Simulation summary

Crystal  Space group  Functional  Centre of the most intense infrared absorption band [cm^-1]  Intensity of the strongest IR band [km/mol]  sum of IR intensities [km/mol]  Highest polar LO phonon frequency [cm^-1]
Ba$_{2}$MgAs$_{2}$  Ibam  r²SCAN+rVV10 and r²SCAN  243  328  1509  291
RbAlSiO$_{4}$  Pna2$_{1}$  DFT (r2SCAN)  944  885  4220  1170